First-principles data

At the HSE06 level, monoclinic BaMg3GeN4 (Cm, #8) shows a calculated minimum direct band gap of 2.72 eV.
At the r2SCAN level, tetragonal MnGa (I41/amd, #141) shows an electric field gradient Vzz at Mn of -2.70 ×10²¹ V/m², an EFG asymmetry parameter η at the Mn site of 0.00, an absolute value of the nuclear quadrupole coupling constant of manganese of 21.5 MHz, a highest ν_NQR(Mn) of 6.46 MHz, an electric field gradient Vzz at Ga of 6.83 ×10²¹ V/m² and an EFG asymmetry parameter η at the Ga site of 0.00.
According to r2SCAN+D3(BJ), trigonal Ga8TeSe7 (P3m1, #156) (ε_[11-20] = -1.5%, uniaxial) has a mean transverse normal strain of 0.316 %.
According to r2SCAN, tetragonal Sc2GeSe (I41/amd, #141) has a magnetic moment of 0.00 μB per atom.
According to r2SCAN shifted to the HSE06 gap, triclinic Cs3Pb2P7O21 (P-1, #2) has a RI at 589 nm (vibration direction 40° from b) of 1.66, a n (λ = 589 nm, E at 37° to a) of 1.66 and a refractive index (589 nm, 41° from c) of 1.68.
At the r2SCAN level, the (01-12) surface of Y8SiSe4S3 (R-3m) (ending in 2 Y over Se2S2 and, on the other side, ending in Y4SiSe2S over 2 Y) shows an average surface energy of 0.70 J/m^2 and an average tensile surface stress (τ11 + τ22)/2 of 1.5 N/m.
According to r2SCAN, amorphous SiO2/largely crystalline HfO2 with an oxide layer of 75% Ba and 25% Mg (remark: a learned potential made the glass) has a change in threshold voltage of -1.314 V, a Δt (thickness added to the stack) of 2.721 Å and a per-cation energy referenced to the corresponding crystalline oxide of -1.137 eV.
At the r2SCAN level, orthorhombic LaY3B24 (Pmmm, #47) shows a La 5d orbital occupancy per atom of 1.6, a centre of gravity of the occupied La 5d states with respect to the Fermi energy of -5.08 eV, a La 4f orbital occupancy per atom of 0.3, a centre of gravity of the occupied La 4f states with respect to the Fermi energy of -2.57 eV, an Y 4d orbital occupancy per atom of 1.6 and a centre of gravity of the occupied Y 4d states with respect to the Fermi energy of -4.51 eV.
According to r2SCAN+rVV10 with HSE06 band edges, cobalt incorporated on the magnesium sublattice in tetragonal Mg2Cd3Se5 (I-4m2, #119) has a number of unpaired electrons (q = +1) of 4 and a number of unpaired electrons (q = 0) of 3.
At the LDA level, monoclinic HgZn4S2Te3 (Cm, #8) (remark: doubtful) shows a directionally averaged hole effective mass (harmonic mean) of 0.477 m0.
According to r2SCAN, Nd2Fe15Al2 (R-3m) has a modulus of rigidity of 50.4 GPa, a tensile modulus of 132 GPa, a Poisson ratio (ν) of 0.31, a volumetric mass density of 7.16 g/cm3, a bulk modulus B of 116 GPa and an AU of 0.33.
According to DD-RSH-CAM, F on S's site in Zn5Se4S (R3m) has a (+/−) transition level above the valence band of 2.50 eV and a (+/−) transition level below the conduction band of 0.58 eV.